HfTi2Zn3 (P-3m1); DFT (r2SCAN); Ti NQCC (absolute value): 1.17 MHz; highest-frequency Ti NQR line: 0.251 MHz
cesium magnesium bromide (CsMgBr3) (P63/mmc); r2SCAN+rVV10; mean atomic volume: 31.8 Å³ per atom
ZnGa2HfO6 (P-6m2); r2SCAN+D3(BJ); calculated energy band gap: 0.00 eV
silver tetracyanoborate (AgBC4N4) (P-43m), substitutional gallium on the boron site (Ga(B)), substituted fraction x = 1/4; DD-RSH-CAM; calculated max. energy gap near EF: 8.972 eV; calculated highest occupied to lowest unoccupied eigenvalue gap: 8.972 eV
galaxite (manganese aluminate); B3LYP; formation energy from the elements: -3.03 eV per atom [observed: formation enthalpy = -501.4 kcal/mol, or -3.106 eV/atom (spinel, 298 K)]
SrCu2Si2 (I4/mmm); DFT (r2SCAN); unscreened Drude plasma frequency ħω_p: 5.82 eV; minimum Drude plasma frequency over polarization directions: 5.44 eV; lowest-energy plasmon: 14.39 eV; solar energy absorption of an opaque layer: 44 %; visible light transmission (VLT) through a 10 nm film: 43 %; hyperbolic bandwidth: 0.00 eV
BaIn2P2 (P63/mmc), 300 K; r2SCAN+rVV10; phonon frequency at which cumulative κ_lat reaches 50% of the total: 47 cm-1; phonon frequency at which cumulative κ_lat reaches 90% of the total: 106 cm-1
SrB2S4 (P21/c); DFT (r2SCAN); incompressibility: 51 GPa
K2Na2Mg3ZnP4 (Fmm2); DFT (r2SCAN); low-frequency dielectric constant: 13.6
MgIr2O6 (P-421m); LAK; DOS within ~0.4 eV of EF: 0.511 states/eV per atom
MoCr5Rh6 (P2/m); DFT (r2SCAN); bare plasma frequency ωpl: 3.52 eV; Fermi-surface rms average of vF: 2.70 ×10⁵ m/s; figure of merit ρ0λ: 12.7 ×10⁻¹⁶ Ω m²; minimum plasma energy ħω_p: 3.13 eV; max. plasma freq.: 3.72 eV; ρλ product along the best axis: 11.3 ×10⁻¹⁶ Ω m²
bixbyite yttrium oxide, migration of the arsenic interstitial, q=+3; CCSD(T) embedded in RPA+ (remark: this method missed its lab check); E_mig for diffusion in three dimensions: 2.14 eV